Calculated properties

* NbRb2Cl6 (Fm-3m): PBEsol enthalpy of formation -1.7 eV per atom [lab value: formation enthalpy -1619 kJ/mol]
* TiBa4N4 (P-1): r2SCAN enthalpy of formation -1.0 eV per atom
* Sn3ZrF10 (Cmcm): r2SCAN enthalpy of formation -2.9 eV per atom
* AlCd3B8 (P6/mmm): r2SCAN enthalpy of formation 0.3 eV per atom
* CuPt9Hf2 (P4/mmm): r2SCAN enthalpy of formation -0.8 eV per atom
* NiCoZr2 (P-1): r2SCAN enthalpy of formation -0.3 eV per atom
* PdV3Sb3 (P1): r2SCAN+rVV10 enthalpy of formation -0.3 eV per atom
* dicopper sulfide (Pnma): r2SCAN enthalpy of formation -0.2 eV per atom [lab value: Cu2S (chalcocite, P21/c): formation enthalpy -79.5 kJ/mol, or -0.275 eV/atom (298.15 K)]
* AuCsC2 (P4/mmm): HSE06 enthalpy of formation 0.1 eV per atom
* K2Na2BaSrO4 (P-3m1): r2SCAN enthalpy of formation -1.8 eV per atom
* Ba3Ca3BiSb2H3 (R32): PBEsol enthalpy of formation -0.8 eV per atom
* C15H14ClN (Cc): r2SCAN+rVV10 enthalpy of formation 0.0 eV per atom
* ULa3Rb3S8 (R-3m): r2SCAN+rVV10 enthalpy of formation -2.1 eV per atom
* TbCe2Rb3S6 (C2/m): r2SCAN+rVV10 enthalpy of formation -2.1 eV per atom
* Rh6NaSi4 (P-6m2): r2SCAN enthalpy of formation -0.8 eV per atom
* Tm5Sb3 (Pnma): r2SCAN+rVV10 enthalpy of formation -1.0 eV per atom
* TlSeO3 (P21/c): r2SCAN enthalpy of formation -0.9 eV per atom
* V3Mo2 (I4/mmm): HSE06 enthalpy of formation -0.1 eV per atom
* As2TeSe2 (C2/m): r2SCAN+rVV10 enthalpy of formation -0.1 eV per atom
* lead orthogermanate (Pnma): PBEsol enthalpy of formation -1.4 eV per atom
* AlCeLi2H8 (P-1): r2SCAN enthalpy of formation -0.4 eV per atom
* Na3Bi2NpTe6 (C2/m): r2SCAN+rVV10 enthalpy of formation -0.9 eV per atom
* Y2SrS4 (Pnma): r2SCAN+rVV10 enthalpy of formation -2.5 eV per atom
* BaSn4Bi2 (C2/m): r2SCAN+rVV10 enthalpy of formation -0.2 eV per atom
* C8H8Cl4N4Zn (Cmcm): r2SCAN+rVV10 enthalpy of formation -0.4 eV per atom
* In8Ga2AsPSb8 (C222): MACE-MPA-0 (machine-learned potential) enthalpy of formation -0.1 eV per atom
* Zr5Te6 (P63/mmc): r2SCAN+rVV10 enthalpy of formation -1.0 eV per atom
* In3B3As4Sb2 (P3m1): r2SCAN enthalpy of formation 0.3 eV per atom
* V2NbO7 (Pa-3): r2SCAN enthalpy of formation -2.7 eV per atom
* GaAgTeSe (Cc): r2SCAN+rVV10 enthalpy of formation -0.4 eV per atom
* ScSbF6 (Pnma): r2SCAN+rVV10 enthalpy of formation -3.4 eV per atom
* ScMgSi2 (P4/mmm): AM05 enthalpy of formation -0.4 eV per atom